| Crystal | Symmetry | Theory | Highest polar LO phonon frequency [cm⁻¹] |
|---|---|---|---|
| Li-aegirine (LiFeSi2O6) | C2/c, no. 15 | r²SCAN+U and HSE06 | 1179 |
| Ga4AlSb5 | R3m, no. 160 | r²SCAN and r²SCAN+rVV10 | 332 |
| BaCu4TiO(PO4)4 | P4212, no. 90 | r²SCAN and HSE06 | 1189 |
| Sr2Pd3O8 | R-3m, no. 166 | r²SCAN | 658 |